Simulation summary

Compound & Symmetry & Functional & Remark & Result \\
\hline
Pbam Ru$_5$Si$_3$(010)/I-4 ZnGa$_2$S$_4$(100) & - & r²SCAN+rVV10 & - & shortest nearest-neighbor distance across the interface 2.14 Å; interface dipole Δ -1.33 eV \\
RbCrVCl$_6$ & P-31c, no. 163 & r²SCANh & - & calculated band gap E$_g$ 1.6 eV \\
Sr$_2$NiF$_8$ & C2/m, no. 12 & r²SCAN+U & elastically unstable & C$_{11}$ 131 GPa; C$_{12}$ 15.3 GPa; C$_{13}$ 61.3 GPa; C$_{22}$ 103 GPa; C$_{23}$ 24.2 GPa; C$_{33}$ 129 GPa \\
R-3m YOF(01-12) on I4/mmm WSi2(110) & - & r²SCAN+rVV10 & this method missed its lab check & film's through-thickness static dielectric constant κ 12.1 \\